We ran DFT (r2SCAN) on Mn4Ru2AlGa5 [I4mm] (remark: not the ground state) and found that its conventional cell volume is 338.8 Å³ and its number of atoms in the cell is 24.
We ran hybrid DFT (HSE06) on Ga2SbTe2Se2 [Cm] and found that its volume of the conventional unit cell is 421.1 Å³ and its number of atoms in the cell is 14.
We ran DFT (r2SCAN) on NiTi7O16 [P21/m] and found that its cell volume V (Z = 2) is 536.6 Å³.
We ran DFT (r2SCAN) on W2NiPt3 [C2/m] and found that its unit cell volume is 175.4 Å³ and its number of atoms in the cell is 12.
We ran DFT (r2SCAN) on Ag2MgTe2 [P-3m1] and found that its unit cell volume (5 atoms) is 126.4 Å³ and its volume per atom is 25.28 Å³.
We ran MACE-MPA-0+D3(BJ) (machine-learned potential) on monoclinic HfO2 [P21/c] and found that its volume of the unit cell is 138.8 Å³ and its number of atoms in the cell is 12.
When Zr3MoSe4Te4 [P3m1] is calculated with rev-vdW-DF2, the unit cell volume (12 atoms) is 315.9 Å³.
We ran DFT (PBEsol) on Hf2NbZr3Zn6 [Cmm2] and found that its volume of the unit cell (Z = 2) is 412.4 Å³.
We ran MACE-MPA-0 (machine-learned potential) on TaW2Cr [Imm2] and found that its unit cell volume (8 atoms) is 124.3 Å³.
When La4CuPdSn8 [Cm] is calculated with MACE-MPA-0 (machine-learned potential), the unit cell volume is 762.6 Å³ and the number of formula units Z is 2.
When SiGe5C2 [P-42m] is calculated with PET-OMat-S (machine-learned potential), the volume of the unit cell is 136.6 Å³ and the number of atoms in the cell is 8.
We ran rev-vdW-DF2 on SiC [P-6m2] and found that its volume of the unit cell is 55.21 Å³, its number of atoms in the cell is 4 and its volume per atom is 13.80 Å³.
When SrI2 [Pnma] is calculated with r2SCAN+rVV10, the volume of the unit cell (Z = 4) is 551.2 Å³ and the volume per atom is 45.93 Å³.
When PaCl4F [I4/m] is calculated with r2SCAN+rVV10, the unit cell volume (Z = 2) is 332.8 Å³.
When SnPtSSe3 [P3m1] is calculated with r2SCAN+D3(BJ), the volume of the unit cell (Z = 1) is 138.5 Å³.
We ran PET-OMat-S (machine-learned potential) on B2 ScZn [Pm-3m] and found that its volume of the unit cell (Z = 1) is 37.73 Å³.